With r²SCAN, we obtain for the Ti-Ni-Ga compound TiNi$_{14}$Ga (space group P4/mmm) a field gradient Vzz (Ti) of -1.58 ×10²¹ V/m², a field gradient's asymmetry (Ti) of 0.00, a quadrupole coupling size (Ti) of 9.45 MHz, a highest NQR line (Ti) of 2.03 MHz, a field gradient Vzz (Ga) of 0.16 ×10²¹ V/m² and a field gradient's asymmetry (Ga) of 0.00.